{"formula": "Ca3Ga3Si2", "sg": "Cmcm, #63", "xc": "r²SCAN", "unit cell volume (32 atoms) [Å³]": 696.6, "volume per atom [Å³]": 21.77}
{"formula": "AgSrN", "sg": "P42/mmc", "xc": "PBE", "unit cell volume [Å³]": 121.0, "number of atoms in the cell": 6, "volume per atom [Å³]": 20.16}
{"formula": "hexagonal Sc3In", "sg": "P63/mmc", "xc": "r²SCAN+SOC", "unit cell volume (Z = 2) [Å³]": 185.6}
{"formula": "La8SbAs3Te4", "sg": "R-3m, #166", "xc": "r²SCAN+rVV10", "unit cell volume (hexagonal axes, 48 atoms) [Å³]": 1547}